DFT results

A Se interstitial defect in MgZr2N3 [Pnma] was studied in DFT-r2SCAN (remark: with one N atom pushed out of its site, with the framework broken), where its binding energy of one added Se atom equals -5.64 eV.